r²SCAN run on rhombohedral O3 Pd2 Rb1 in R-3m, #166 finished: phonon contribution to the Helmholtz free energy (T = 50 K) = 58 meV per atom, phonon contribution to the Helmholtz free energy (T = 100 K) = 55 meV per atom, phonon contribution to the Helmholtz free energy (T = 200 K) = 43 meV per atom, phonon contribution to the Helmholtz free energy (T = 298 K) = 22 meV per atom, phonon contribution to the Helmholtz free energy (T = 600 K) = -78 meV per atom, phonon contribution to the Helmholtz free energy (T = 1000 K) = -267 meV per atom
r2SCAN+U+rVV10 run on monoclinic Co1 O4 Te1 in P2/m, #10 finished: phonon contribution to the Helmholtz free energy (T = 50 K) = 71 meV per atom, phonon contribution to the Helmholtz free energy (T = 100 K) = 70 meV per atom, phonon contribution to the Helmholtz free energy (T = 200 K) = 62 meV per atom, phonon contribution to the Helmholtz free energy (T = 298 K) = 47 meV per atom, phonon contribution to the Helmholtz free energy (T = 600 K) = -35 meV per atom, phonon contribution to the Helmholtz free energy (T = 1000 K) = -197 meV per atom